Computed values

DFT-r2SCAN gives Cu2HgGeTeS3 in Cm a zz component of the Cu electric-field-gradient tensor in its principal axis system of 2.15 ×10²¹ V/m², a η of the EFG at Cu of 0.34, a Cu quadrupolar coupling constant CQ (absolute value) of 11.4 MHz, a highest Cu NQR frequency of 5.83 MHz and a zz component of the Ge electric-field-gradient tensor in its principal axis system of -1.52 ×10²¹ V/m².

DFT-r2SCAN predicts that tetragonal Au1 Ga2 Y1 Zn1 in I4̄m2 has a zz component of the Ga electric-field-gradient tensor in its principal axis system of -0.75 ×10²¹ V/m², a η of the EFG at Ga of 0.20, a Ga quadrupolar coupling constant CQ (absolute value) of 3.08 MHz and a highest Ga NQR frequency of 1.55 MHz.

r2SCAN+rVV10 gives triclinic C₃₀H₃₄Co₂N₄O₈ in P1̄ a zz component of the Co electric-field-gradient tensor in its principal axis system of -10.7 ×10²¹ V/m², a η of the EFG at Co of 0.64, a Co quadrupolar coupling constant CQ (absolute value) of 108 MHz and a highest Co NQR frequency of 22.2 MHz.

DFT-r2SCAN gives Ag3Zn4F12 in Im-3 a zz component of the Ag electric-field-gradient tensor in its principal axis system of -1.21 ×10²¹ V/m², a η of the EFG at Ag of 0.20, a zz component of the Zn electric-field-gradient tensor in its principal axis system of 0.78 ×10²¹ V/m², a η of the EFG at Zn of 0.00, a Zn quadrupolar coupling constant CQ (absolute value) of 2.30 MHz and a highest Zn NQR frequency of 0.690 MHz.

DFT-r2SCAN predicts that Hf5AlSn2 in I4/mcm has a zz component of the Al electric-field-gradient tensor in its principal axis system of 1.37 ×10²¹ V/m², a η of the EFG at Al of 0.00, an Al quadrupolar coupling constant CQ (absolute value) of 4.86 MHz, a highest Al NQR frequency of 1.46 MHz, a zz component of the Sn electric-field-gradient tensor in its principal axis system of 12.2 ×10²¹ V/m² and a η of the EFG at Sn of 0.92.

DFT-r2SCAN predicts that Sr2YAg5S6 in C2/m has a zz component of the Sr electric-field-gradient tensor in its principal axis system of -1.43 ×10²¹ V/m², a η of the EFG at Sr of 0.82, a Sr quadrupolar coupling constant CQ (absolute value) of 10.5 MHz, a highest Sr NQR frequency of 1.66 MHz, a zz component of the Y electric-field-gradient tensor in its principal axis system of 2.50 ×10²¹ V/m² and a η of the EFG at Y of 0.19.

DFT-r2SCAN gives Ba2AgCuSe2F2 in P-4m2 a zz component of the Ag electric-field-gradient tensor in its principal axis system of 0.52 ×10²¹ V/m², a η of the EFG at Ag of 0.00, a zz component of the Ba electric-field-gradient tensor in its principal axis system of 1.61 ×10²¹ V/m², a η of the EFG at Ba of 0.08, a Ba quadrupolar coupling constant CQ (absolute value) of 9.21 MHz and a highest Ba NQR frequency of 4.61 MHz.

r2SCAN+U+rVV10 gives Na2Mn3Br6Cl2 in R-3m a zz component of the Na electric-field-gradient tensor in its principal axis system of -0.51 ×10²¹ V/m², a η of the EFG at Na of 0.00, a Na quadrupolar coupling constant CQ (absolute value) of 1.27 MHz, a highest Na NQR frequency of 0.635 MHz, a zz component of the Mn electric-field-gradient tensor in its principal axis system of 0.80 ×10²¹ V/m² and a η of the EFG at Mn of 0.58.